DFT results

## Al6Cu3Co (P3m1)
r2SCAN results
cell volume: 141.6 Å³
number of atoms in the cell: 10

## BaBiO2I (Cmcm)
HSE06 results
unit-cell volume: 512.6 Å³
number of formula units Z: 4
volume per atom: 25.63 Å³

## Li4NpO5 (I4/m)
r²SCAN+U results
unit cell volume: 195.8 Å³
number of formula units Z: 2
volume per atom: 9.790 Å³

## GaInGe2O7 (Imma)
MACE-MPA-0 (machine-learned potential) results
unit cell volume (44 atoms): 459.4 Å³

## C14 Fe2Sc (P63/mmc)
vdW-DF3-opt2 results
unit cell volume (12 atoms): 162.0 Å³

## Mo3P (Pm-3n)
r²SCAN+SOC results
conventional cell volume: 114.1 Å³
number of formula units Z: 2

## AlGaMgGeAs4 (I-4)
r²SCANh results
volume of the conventional unit cell: 376.8 Å³
number of formula units Z: 2

## CuTiZr (P4/nmm)
HSE06 results
volume of the unit cell: 104.8 Å³
number of atoms in the cell: 6
volume per atom: 17.46 Å³